DFT results

Compound, Space group, Functional, Mean atomic volume [A^3/atom]
CuTiS2, P-3m1, PBEsol, 14.6
Li4Cu2Se3, No. 119, r2SCANh, 16.8
LiPtH2, No. 123, r2SCAN, 8.8
BiCmBr6, No. 146, r2SCAN+rVV10, 35.5